Formula  Symmetry  Functional  Result
orthorhombic MnPdO₄  Cmmm  r2SCAN  conventional cell volume (Z = 2) 118.6 Å³
tetragonal AgBiO₂  P4mm  PBE  conventional cell volume 66.14 Å³; number of formula units Z 1